First-principles data

Compound; Space group; System; Functional; Remark; Calculated energy band gap [eV]; experimental value
Zr₂Fe₂Al; Immm; under uniaxial strain of +3% in the [100] direction, other dimensions fixed; HSE12; -; 0.00; -
Ca4TiN4; P-1; -; PBEsol+DMFT; -; 2.64; -
CaPtSiGe₂; I4mm; -; MS2; -; 0.00; -
C₆HCl₂N₃O₆; C2; external pressure of 1.5 GPa; CAM-B3LYP; -; 6.52; -
Sc₃Au₂Ga₄(001); C2/m; 14.6 Å thick film; HSE12s; -; 0.00; -
Hg₃PuO₂F₆; Cmmm; -; r²SCAN+rVV10; -; 1.19; -
Mn₆Fe₇; R3̄m; -; DFT (r2SCAN); -; 0.00; -
Na₃LaNd₂Se₆; C2/m; -; r²SCAN+rVV10; 4f levels left out; 2.19; -
NaInSe₂; I4̄2d; -; hybrid DFT (HSE06); -; 2.38; -
K₂HgSnTe₄; I4̄2m; -; mBJ; -; 0.85; -
ScMo₅; C2/m; -; hybrid DFT (HSE06); -; 0.00; -
titanium diphosphide; I4/mcm; -; DFT (r2SCAN); -; 0.00; -
C₈H₁₀N₂O₆; P1; [100] axis strained uniaxially by +2.4%; M11; -; 9.78; -
ordered YTe₀.₂₅Se₀.₅S₀.₂₅; P2/m; -; hybrid DFT (HSE06); -; 0.00; -
MgMnCu₄In₂; P4/mmm; -; DFT (r2SCAN); -; 0.00; -
β-silver gallate; -; [001]–[010] shear strain: +5.4%; hybrid DFT (HSE06); -; 1.82; unstrained AgGaO2 (β, cristobalite structure, Pna21): band gap 2.18 eV
diindium trioxide; P6₃/mmc; -; DFT (r2SCAN); -; 1.25; In2O3 (Ia-3): optical gap 3.7 eV
L12 TaRh₃; Pm3̄m; -; HISS; -; 0.00; -
ordered Co₃Ge₀.₅Si₀.₅; P4/mmm; -; hybrid DFT (HSE06); -; 0.00; -
thortveitite-type scandium pyrosilicate; -; +1.5% equibiaxial strain in (100); DFT (LDA); -; 4.32; -
RbInZrF₆; P3̄1c; -; hybrid DFT (HSE06); -; 3.27; -
copper aluminium ditelluride; R3̄m; -; hybrid DFT (HSE06); -; 0.00; CuAlTe2 (I-42d): band gap 2.06 eV
paralammerite (copper(II) orthoarsenate); -; -; hybrid DFT (HSE06); -; 3.60; -
gamma-selenious anhydride; Pmc2₁; -; hybrid DFT (HSE06); -; 5.12; -
Pd2NiAu; R-3m; (10-10) surface, 4.0 Å film; PBEsol+DMFT; -; 0.00; -
Cu2ZnCdGa2S6; P1; +2.4% biaxial strain in the (001) plane; DD-RSH-CAM; -; 2.13; -
CsNa₂CrO₄; I4̄2m; -; hybrid DFT (HSE06); -; 2.53; -
Rb₂NaAmBr₆; Fm3̄m; -; hybrid DFT (HSE06); -; 2.55; -
V₂OF₄; C2/c; -; r²SCAN+U; -; 1.40; -
LaMgSn₆; P4/mmm; -; DFT (r2SCAN); -; 0.00; -
Cs₂PoI₆(111); Fm3̄m; 6.8 Å thick film; HSEsol; -; 2.80; -
La3Ga2Al9; Immm; -; DFT (r2SCAN); -; 0.00; -